First-principles data

r²SCAN + SOC run on SrMgSi (Pnma, No. 62), mobile holes (h⁺) (remark: The undoped crystal's own electrons and holes change the coefficient by 10 μV/K or more up to 10¹⁸ per cm³ at 300 K, up to 10¹⁹ at 600 K and up to 10²⁰ at 900 K, and the second set's often at heavier doping and lower temperature too. Those values, of which some even have their sign reversed, hang on the gap, and on giving electrons and holes the same relaxation time. r2SCAN usually makes a gap too narrow. HSE06 gives these bands a gap of 0.35 eV) finished: maximum S²σ/τ at 300 K = 7.2 ×10¹⁰ W/(m K² s), maximum S²σ/τ at 600 K = 22 ×10¹⁰ W/(m K² s), maximum S²σ/τ at 900 K = 37 ×10¹⁰ W/(m K² s)
r²SCAN + SOC run on Cu3Au-type ZrPt₃, conduction electrons (remark: The undoped crystal's own electrons and holes change the coefficient by 10 μV/K or more up to 10²¹ per cm³ at 300 K, up to 10²¹ at 600 K and up to 10²¹ at 900 K, and the second set's often at heavier doping and lower temperature too. Those values hang on the overlap, and on giving electrons and holes the same relaxation time. HSE06 gives these bands no gap) finished: maximum S²σ/τ at 300 K = 4.5 ×10¹⁰ W/(m K² s), maximum S²σ/τ at 600 K = 12 ×10¹⁰ W/(m K² s), maximum S²σ/τ at 900 K = 19 ×10¹⁰ W/(m K² s)
r²SCAN + SOC run on BaCaMgSb2 (Cmc21), electrons (remark: The undoped crystal's own electrons and holes change the coefficient by 10 μV/K or more up to 10¹⁸ per cm³ at 600 K and up to 10¹⁹ at 900 K, and the second set's often at heavier doping and lower temperature too. Those values hang on the gap, and on giving electrons and holes the same relaxation time. r2SCAN usually makes a gap too narrow. HSE06 gives these bands a gap of 0.63 eV) finished: max. power factor/τ (Seebeck magnitude ≥ 100 μV/K, T = 600 K) = 9.6 ×10¹⁰ W/(m K² s), max. power factor/τ (Seebeck magnitude ≥ 100 μV/K, T = 900 K) = 19 ×10¹⁰ W/(m K² s)
r²SCAN + SOC run on IrSbSe (Pca2₁, No. 29), conduction electrons (remark: The undoped crystal's own electrons and holes change the coefficient by 10 μV/K or more up to 10¹⁸ per cm³ at 900 K, and the second set's often at heavier doping and lower temperature too. Those values hang on the gap, and on giving electrons and holes the same relaxation time. r2SCAN usually makes a gap too narrow. HSE06 gives these bands a gap of 1.55 eV) finished: max. power factor/τ (Seebeck magnitude ≥ 100 μV/K, T = 300 K) = 3.2 ×10¹⁰ W/(m K² s), max. power factor/τ (Seebeck magnitude ≥ 100 μV/K, T = 600 K) = 20 ×10¹⁰ W/(m K² s)
r²SCAN + SOC run on La₃CuSiSe₇ (P6₃, No. 173), mobile holes (h⁺) finished: maximum S²σ/τ at 300 K = 5.6 ×10¹⁰ W/(m K² s), maximum S²σ/τ at 600 K = 9.8 ×10¹⁰ W/(m K² s), maximum S²σ/τ at 900 K = 11 ×10¹⁰ W/(m K² s)
r²SCAN + SOC run on pyrite-type PdN₂, conduction electrons (remark: The undoped crystal's own electrons and holes change the coefficient by 10 μV/K or more up to 10²⁰ per cm³ at 300 K, up to 10²¹ at 600 K and up to 10²¹ at 900 K, and the second set's often at heavier doping and lower temperature too. Those values, of which some even have their sign reversed, hang on the gap, and on giving electrons and holes the same relaxation time. r2SCAN usually makes a gap too narrow. HSE06 gives these bands a gap of 0.16 eV) finished: maximum S²σ/τ at 600 K = 120 ×10¹⁰ W/(m K² s), maximum S²σ/τ at 900 K = 99 ×10¹⁰ W/(m K² s)
r²SCAN + SOC run on Sb₂O₅ (C2/c, No. 15), conduction electrons finished: maximum S²σ/τ at 300 K = 2.1 ×10¹⁰ W/(m K² s), maximum S²σ/τ at 600 K = 5.7 ×10¹⁰ W/(m K² s), maximum S²σ/τ at 900 K = 10 ×10¹⁰ W/(m K² s)
r²SCAN + SOC run on HgZnTe₂ (Pmn2₁, No. 31), conduction electrons (remark: The undoped crystal's own electrons and holes change the coefficient by 10 μV/K or more up to 10¹⁸ per cm³ at 900 K, and the second set's often at heavier doping and lower temperature too. Those values hang on the gap, and on giving electrons and holes the same relaxation time. r2SCAN usually makes a gap too narrow. HSE06 gives these bands a gap of 0.69 eV) finished: max. power factor/τ (Seebeck magnitude ≥ 100 μV/K, T = 900 K) = 4.1 ×10¹⁰ W/(m K² s)
HSE06 + SOC run on SrYCuSe2S (Cmcm), holes finished: maximum S²σ/τ at 300 K = 6.0 ×10¹⁰ W/(m K² s), maximum S²σ/τ at 600 K = 19 ×10¹⁰ W/(m K² s), maximum S²σ/τ at 900 K = 35 ×10¹⁰ W/(m K² s)
r²SCAN + SOC run on RbZnBe₃F₉ (P6̄c2, No. 188), mobile holes (h⁺) (remark: The holes are so heavy that they may hop rather than move in bands, which the calculation assumes) finished: maximum S²σ/τ at 300 K = 7.3 ×10¹⁰ W/(m K² s), maximum S²σ/τ at 600 K = 5.4 ×10¹⁰ W/(m K² s)
r²SCAN + SOC run on Na₂AgSb (Cmcm, No. 63), conduction electrons (remark: The undoped crystal's own electrons and holes change the coefficient by 10 μV/K or more up to 10¹⁸ per cm³ at 900 K, and the second set's often at heavier doping and lower temperature too. Those values hang on the gap, and on giving electrons and holes the same relaxation time. r2SCAN usually makes a gap too narrow. HSE06 gives these bands a gap of 0.99 eV) finished: maximum S²σ/τ at 300 K = 8.1 ×10¹⁰ W/(m K² s), maximum S²σ/τ at 600 K = 26 ×10¹⁰ W/(m K² s), maximum S²σ/τ at 900 K = 49 ×10¹⁰ W/(m K² s)
r²SCAN + SOC run on elpasolite Rb₂KGaF₆ (Fm3̄m, No. 225), mobile holes (h⁺) (remark: The holes are so heavy that they may hop rather than move in bands, which the calculation assumes) finished: maximum S²σ/τ at 300 K = 16 ×10¹⁰ W/(m K² s), maximum S²σ/τ at 600 K = 15 ×10¹⁰ W/(m K² s), maximum S²σ/τ at 900 K = 13 ×10¹⁰ W/(m K² s)
r²SCAN + SOC run on TaVO₅ (P2₁/c, No. 14), mobile holes (h⁺) finished: maximum S²σ/τ at 300 K = 12 ×10¹⁰ W/(m K² s), maximum S²σ/τ at 600 K = 17 ×10¹⁰ W/(m K² s), maximum S²σ/τ at 900 K = 18 ×10¹⁰ W/(m K² s)
HSE06 + SOC run on Ca₂HfS₄ (Cmmm, No. 65), conduction electrons finished: maximum S²σ/τ at 300 K = 8.8 ×10¹⁰ W/(m K² s), maximum S²σ/τ at 600 K = 28 ×10¹⁰ W/(m K² s), maximum S²σ/τ at 900 K = 47 ×10¹⁰ W/(m K² s)
HSE06 + SOC run on chalcopyrite CuBS₂, conduction electrons finished: max. power factor/τ (Seebeck magnitude ≥ 100 μV/K, T = 300 K) = 2.8 ×10¹⁰ W/(m K² s), max. power factor/τ (Seebeck magnitude ≥ 100 μV/K, T = 600 K) = 27 ×10¹⁰ W/(m K² s)
r²SCAN + SOC run on 1T-TiSe₂, mobile holes (h⁺) (remark: The undoped crystal's own electrons and holes change the coefficient by 10 μV/K or more up to 10²⁰ per cm³ at 300 K, up to 10²¹ at 600 K and up to 10²¹ at 900 K, and the second set's often at heavier doping and lower temperature too. Those values, of which some even have their sign reversed, hang on the overlap, and on giving electrons and holes the same relaxation time. r2SCAN can close a real gap. HSE06 gives these bands no gap) finished: maximum S²σ/τ at 300 K = 3.1 ×10¹⁰ W/(m K² s), maximum S²σ/τ at 600 K = 7.6 ×10¹⁰ W/(m K² s), maximum S²σ/τ at 900 K = 9.5 ×10¹⁰ W/(m K² s)
HSE06 + SOC run on Ca₃W₂N₆ (I4/mmm, No. 139), mobile holes (h⁺) finished: maximum S²σ/τ at 600 K = 0.33 ×10¹⁰ W/(m K² s), maximum S²σ/τ at 900 K = 0.43 ×10¹⁰ W/(m K² s)
r²SCAN + SOC run on KAg₂PS₄ (I4̄2m, No. 121), mobile holes (h⁺) finished: maximum S²σ/τ at 300 K = 10 ×10¹⁰ W/(m K² s), maximum S²σ/τ at 600 K = 27 ×10¹⁰ W/(m K² s), maximum S²σ/τ at 900 K = 41 ×10¹⁰ W/(m K² s)
r²SCAN+U + SOC run on YCo3O6 (C2/m), electrons finished: maximum S²σ/τ at 300 K = 29 ×10¹⁰ W/(m K² s), maximum S²σ/τ at 600 K = 56 ×10¹⁰ W/(m K² s), maximum S²σ/τ at 900 K = 62 ×10¹⁰ W/(m K² s)
r²SCAN + SOC run on KLiSi₂O₅ (P2₁, No. 4), conduction electrons finished: maximum S²σ/τ at 300 K = 3.0 ×10¹⁰ W/(m K² s), maximum S²σ/τ at 600 K = 8.3 ×10¹⁰ W/(m K² s), maximum S²σ/τ at 900 K = 15 ×10¹⁰ W/(m K² s)
r²SCAN + SOC run on Bi₂WO₆ (Cmc2₁, No. 36), conduction electrons finished: maximum S²σ/τ at 300 K = 6.6 ×10¹⁰ W/(m K² s)
r²SCAN + SOC run on podlesnoite (BaCa₂(CO₃)₂F₂), mobile holes (h⁺) finished: maximum S²σ/τ at 300 K = 12 ×10¹⁰ W/(m K² s), maximum S²σ/τ at 600 K = 19 ×10¹⁰ W/(m K² s), maximum S²σ/τ at 900 K = 21 ×10¹⁰ W/(m K² s)
HSE06 + SOC run on Y(SeO3)F (P21/m), holes finished: maximum S²σ/τ at 300 K = 14 ×10¹⁰ W/(m K² s), maximum S²σ/τ at 600 K = 31 ×10¹⁰ W/(m K² s), maximum S²σ/τ at 900 K = 41 ×10¹⁰ W/(m K² s)
r²SCAN + SOC run on GaTe (R-3m), holes (remark: The undoped crystal's own electrons and holes change the coefficient by 10 μV/K or more up to 10¹⁸ per cm³ at 600 K and up to 10¹⁹ at 900 K, and the second set's often at heavier doping and lower temperature too. Those values, of which some even have their sign reversed, hang on the gap, and on giving electrons and holes the same relaxation time. r2SCAN usually makes a gap too narrow. HSE06 gives these bands a gap of 0.69 eV) finished: maximum S²σ/τ at 300 K = 2.9 ×10¹⁰ W/(m K² s), maximum S²σ/τ at 600 K = 8.0 ×10¹⁰ W/(m K² s), maximum S²σ/τ at 900 K = 14 ×10¹⁰ W/(m K² s)